First-principles data

LiZnAl2 [P4/mmm, no. 123]
functional: linear response in r2SCAN
EPC constant λ calculated with r2SCAN: 0.41

Zr2Cu [I4/mcm]
functional: linear response in r2SCAN
EPC constant λ calculated with r2SCAN: 1.48